Simulation summary

We ran r2SCAN meta-GGA on La5Au2Sn (space group I4/mcm) and found that its total spin magnetic moment with spin-orbit coupling is 1.05 μB per formula unit.

We ran r²SCAN+rVV10 on Mn3Si2Te6 (space group P-31c) and found that its total spin magnetic moment with spin-orbit coupling is 5.00 μB per formula unit.

We ran r²SCAN+U on Rb3U2Ge2O11 (space group P21/c) and found that its total spin magnetic moment with spin-orbit coupling is 0.94 μB per formula unit.

We ran r2SCAN meta-GGA on Ba3InHf2O9 (space group P-3m1) and found that its total spin magnetic moment with spin-orbit coupling is 0.99 μB per formula unit.

When Cs2PaNp3O12 (space group P-1) is calculated with r²SCAN+U, the total spin magnetic moment with spin-orbit coupling is 1.90 μB per formula unit.